SnRb2GeO3 (R3m, rhombohedral)
functional: hybrid DFT (HSE06)
net moment: 0.00 μB/atom